Simulation summary

| Formula | Symmetry | Functional | Result |
|---|---|---|---|
| KLaMnTe3 | Cmcm | r2SCAN+rVV10 | quadrupole coupling size (La) 27.4 MHz; highest NQR line (La) 5.86 MHz; field gradient Vzz (Mn) -2.51 ×10²¹ V/m²; field gradient's asymmetry (Mn) 0.10; quadrupole coupling size (Mn) 20.1 MHz; highest NQR line (Mn) 6.01 MHz |
| Cs2ReBrCl5 | I4mm | r2SCAN+rVV10 | quadrupole coupling size (Re) 141 MHz; highest NQR line (Re) 42.4 MHz; field gradient Vzz (Br) 31.8 ×10²¹ V/m²; field gradient's asymmetry (Br) 0.00; quadrupole coupling size (Br) 237 MHz; highest NQR line (Br) 119 MHz |